{"compound": "spinel Mn2MgO4", "space_group": "I41/amd, #141", "method": "r2SCAN+U", "Mg RMS displacement per axis at 298 K [Å]": 0.073, "Mn RMS displacement per axis at 298 K [Å]": 0.067, "O RMS displacement per axis at 298 K [Å]": 0.075}
{"compound": "Rh2SrF11", "space_group": "I4/mcm, #140", "method": "r2SCAN with spin–orbit coupling", "m_orb(Rh) for M ∥ [110] [μB]": 0.126, "m_L(Rh) with spins along the c direction [μB]": 0.131}
{"compound": "ZnPtNi", "space_group": "C2/m, #12", "method": "r2SCAN", "per-atom electron population of the occupied Ni(3d) states": 8.9, "E_F-referenced center of mass of the occupied Ni 3d partial DOS [eV]": -1.67, "per-atom electron population of the occupied Pt(5d) states": 9.2, "E_F-referenced center of mass of the occupied Pt 5d partial DOS [eV]": -3.50, "per-atom electron population of the occupied Zn(3d) states": 10, "E_F-referenced center of mass of the occupied Zn 3d partial DOS [eV]": -7.27}
{"compound": "MnTe6O13", "space_group": "R-3, #148", "system": "at 300 K", "method": "r2SCAN+U", "phonon thermal conductivity (κ_ph) [W/(m K)]": 1.4, "κ_lat without phonon-isotope scattering [W/(m K)]": 1.4, "lattice thermal conductivity of a polycrystal with 100 nm grains [W/(m K)]": 1.2, "phononic thermal diffusivity [mm²/s]": 0.64, "heat capacity at constant volume (C_v) [MJ/(m³ K)]": 2.23, "heat-capacity-weighted mean anharmonic linewidth relative to frequency (%)": 3.9}